First-principles data

According to DFT (PBEsol), AuYOS in No. 67 has a B$_{0}$ of 97 GPa. According to r2SCAN meta-GGA, the Zr-Ta-Nb compound ZrTaNb$_{6}$ in No. 38 has a B$_{0}$ of 162 GPa.